At the r²SCAN level, In₅PdTi₄ in P4/mmm shows a plasma frequency of 2.86 eV, a rms Fermi velocity of 3.29 ×10⁵ m/s, a resistivity times mean free path of 21.1 ×10⁻¹⁶ Ω m², a lowest plasma frequency of 1.92 eV, a highest plasma frequency of 3.23 eV and a resistivity times mean free path along best axis of 17.0 ×10⁻¹⁶ Ω m².
According to r²SCAN, BaScZn₄ in P6/mmm has a plasma frequency of 3.10 eV, a rms Fermi velocity of 4.39 ×10⁵ m/s, a resistivity times mean free path of 26.4 ×10⁻¹⁶ Ω m², a lowest plasma frequency of 1.28 eV, a highest plasma frequency of 3.69 eV and a resistivity times mean free path along best axis of 19.3 ×10⁻¹⁶ Ω m².
At the r²SCAN level, Zr5Al in Cmmm shows a plasma frequency of 3.10 eV, a rms Fermi velocity of 2.61 ×10⁵ m/s, a resistivity times mean free path of 14.5 ×10⁻¹⁶ Ω m², a lowest plasma frequency of 3.04 eV, a highest plasma frequency of 3.13 eV and a resistivity times mean free path along best axis of 13.2 ×10⁻¹⁶ Ω m².
According to r²SCAN, Al₂ScZr₂ in P4/mbm has a plasma frequency of 3.42 eV, a rms Fermi velocity of 2.91 ×10⁵ m/s, a resistivity times mean free path of 14.0 ×10⁻¹⁶ Ω m², a lowest plasma frequency of 2.20 eV, a highest plasma frequency of 5.04 eV and a resistivity times mean free path along best axis of 7.50 ×10⁻¹⁶ Ω m².
According to r2SCAN+rVV10, Rb₂Se₆TiU₂ in C2/m has a plasma frequency of 1.00 eV, a rms Fermi velocity of 2.32 ×10⁵ m/s, a resistivity times mean free path of 122 ×10⁻¹⁶ Ω m², a lowest plasma frequency of 0.09 eV, a highest plasma frequency of 1.29 eV and a resistivity times mean free path along best axis of 74.9 ×10⁻¹⁶ Ω m².
According to r²SCAN, FeGeMn in Pnma has a plasma frequency of 3.72 eV, a rms Fermi velocity of 3.76 ×10⁵ m/s, a resistivity times mean free path of 15.2 ×10⁻¹⁶ Ω m², a lowest plasma frequency of 3.47 eV, a highest plasma frequency of 4.01 eV and a resistivity times mean free path along best axis of 14.7 ×10⁻¹⁶ Ω m².
At the r²SCAN level, Sc6CrRh5 in Immm shows a plasma frequency of 3.09 eV, a rms Fermi velocity of 4.82 ×10⁵ m/s, a resistivity times mean free path of 27.0 ×10⁻¹⁶ Ω m², a lowest plasma frequency of 2.87 eV, a highest plasma frequency of 3.40 eV and a resistivity times mean free path along best axis of 21.6 ×10⁻¹⁶ Ω m².
According to r²SCAN, Ge₂Li₇ in Cmmm has a plasma frequency of 2.47 eV, a rms Fermi velocity of 5.71 ×10⁵ m/s, a resistivity times mean free path of 49.5 ×10⁻¹⁶ Ω m², a lowest plasma frequency of 1.18 eV, a highest plasma frequency of 3.57 eV and a resistivity times mean free path along best axis of 26.0 ×10⁻¹⁶ Ω m².
According to r2SCAN+U, Mn₂NiO₆ in P3̄1m has a plasma frequency of 1.35 eV, a rms Fermi velocity of 1.61 ×10⁵ m/s, a resistivity times mean free path of 44.8 ×10⁻¹⁶ Ω m², a lowest plasma frequency of 1.21 eV, a highest plasma frequency of 1.60 eV and a resistivity times mean free path along best axis of 31.9 ×10⁻¹⁶ Ω m².
According to r2SCAN+rVV10, Pt₂SeTe₃Y₆ in C2/m has a plasma frequency of 1.92 eV, a rms Fermi velocity of 2.76 ×10⁵ m/s, a resistivity times mean free path of 40.1 ×10⁻¹⁶ Ω m², a lowest plasma frequency of 1.67 eV, a highest plasma frequency of 2.21 eV and a resistivity times mean free path along best axis of 33.7 ×10⁻¹⁶ Ω m².
According to r2SCAN+rVV10, FrPd₂Sb in Pmmn has a plasma frequency of 3.68 eV, a rms Fermi velocity of 5.86 ×10⁵ m/s, a resistivity times mean free path of 27.1 ×10⁻¹⁶ Ω m², a lowest plasma frequency of 0.83 eV, a highest plasma frequency of 4.54 eV and a resistivity times mean free path along best axis of 18.7 ×10⁻¹⁶ Ω m².
At the r²SCAN level, B₁₂HfNb₈ in Immm shows a plasma frequency of 4.61 eV, a rms Fermi velocity of 5.84 ×10⁵ m/s, a resistivity times mean free path of 14.3 ×10⁻¹⁶ Ω m², a lowest plasma frequency of 3.93 eV, a highest plasma frequency of 5.14 eV and a resistivity times mean free path along best axis of 11.2 ×10⁻¹⁶ Ω m².
According to r2SCAN+rVV10, PdTe2Se in P-1 has a plasma frequency of 1.80 eV, a rms Fermi velocity of 3.33 ×10⁵ m/s, a resistivity times mean free path of 54.0 ×10⁻¹⁶ Ω m², a lowest plasma frequency of 1.52 eV, a highest plasma frequency of 2.11 eV and a resistivity times mean free path along best axis of 42.5 ×10⁻¹⁶ Ω m².
At the r²SCAN level, AgAu5Al2 in Immm shows a plasma frequency of 6.99 eV, a rms Fermi velocity of 10.9 ×10⁵ m/s, a resistivity times mean free path of 11.5 ×10⁻¹⁶ Ω m², a lowest plasma frequency of 6.49 eV, a highest plasma frequency of 7.39 eV and a resistivity times mean free path along best axis of 10.5 ×10⁻¹⁶ Ω m².
According to r²SCAN, BiO₆Sr₂Zr in P2₁/c has a plasma frequency of 2.31 eV, a rms Fermi velocity of 3.27 ×10⁵ m/s, a resistivity times mean free path of 31.6 ×10⁻¹⁶ Ω m², a lowest plasma frequency of 2.29 eV, a highest plasma frequency of 2.33 eV and a resistivity times mean free path along best axis of 30.7 ×10⁻¹⁶ Ω m².
At the r²SCAN level, Al₄Ga₂Zn₅ in C2/m shows a plasma frequency of 6.45 eV, a rms Fermi velocity of 9.29 ×10⁵ m/s, a resistivity times mean free path of 11.9 ×10⁻¹⁶ Ω m², a lowest plasma frequency of 5.50 eV, a highest plasma frequency of 6.95 eV and a resistivity times mean free path along best axis of 10.2 ×10⁻¹⁶ Ω m².
According to r²SCAN, Rh₅RuV₆ in P2/m has a plasma frequency of 3.39 eV, a rms Fermi velocity of 3.06 ×10⁵ m/s, a resistivity times mean free path of 14.9 ×10⁻¹⁶ Ω m², a lowest plasma frequency of 2.59 eV, a highest plasma frequency of 4.00 eV and a resistivity times mean free path along best axis of 11.1 ×10⁻¹⁶ Ω m².
At the r²SCAN level, Pt4Cu2Ga in P1 shows a plasma frequency of 3.29 eV, a rms Fermi velocity of 3.85 ×10⁵ m/s, a resistivity times mean free path of 19.9 ×10⁻¹⁶ Ω m², a lowest plasma frequency of 2.59 eV, a highest plasma frequency of 3.89 eV and a resistivity times mean free path along best axis of 16.1 ×10⁻¹⁶ Ω m².
At the r²SCAN level, SrMg2Cu2 in C2/m shows a plasma frequency of 5.14 eV, a rms Fermi velocity of 6.80 ×10⁵ m/s, a resistivity times mean free path of 13.8 ×10⁻¹⁶ Ω m², a lowest plasma frequency of 4.21 eV, a highest plasma frequency of 5.57 eV and a resistivity times mean free path along best axis of 12.3 ×10⁻¹⁶ Ω m².
According to r²SCAN, PSbZr₂ in P6₃/mmc has a plasma frequency of 2.53 eV, a rms Fermi velocity of 4.50 ×10⁵ m/s, a resistivity times mean free path of 38.1 ×10⁻¹⁶ Ω m², a lowest plasma frequency of 2.35 eV, a highest plasma frequency of 2.61 eV and a resistivity times mean free path along best axis of 35.1 ×10⁻¹⁶ Ω m².
According to r²SCAN, La₄SbSi₂ in I4̄2d has a plasma frequency of 1.74 eV, a rms Fermi velocity of 1.92 ×10⁵ m/s, a resistivity times mean free path of 34.2 ×10⁻¹⁶ Ω m², a lowest plasma frequency of 1.35 eV, a highest plasma frequency of 2.33 eV and a resistivity times mean free path along best axis of 20.6 ×10⁻¹⁶ Ω m².
According to r²SCAN, Ba₃Ga₄Zn₄ in Immm has a plasma frequency of 3.48 eV, a rms Fermi velocity of 4.28 ×10⁵ m/s, a resistivity times mean free path of 18.3 ×10⁻¹⁶ Ω m², a lowest plasma frequency of 3.09 eV, a highest plasma frequency of 3.86 eV and a resistivity times mean free path along best axis of 14.6 ×10⁻¹⁶ Ω m².
At the r²SCAN level, Ba₂CrH₆ in Fm3̄m shows a plasma frequency of 2.32 eV, a rms Fermi velocity of 3.15 ×10⁵ m/s, a resistivity times mean free path of 30.6 ×10⁻¹⁶ Ω m² and a spin polarisation of current of -1 %.
At the r²SCAN level, Al₃Ge₉La₈ in C2/m shows a plasma frequency of 2.42 eV, a rms Fermi velocity of 3.76 ×10⁵ m/s, a resistivity times mean free path of 35.2 ×10⁻¹⁶ Ω m², a lowest plasma frequency of 1.83 eV, a highest plasma frequency of 3.11 eV and a resistivity times mean free path along best axis of 23.3 ×10⁻¹⁶ Ω m².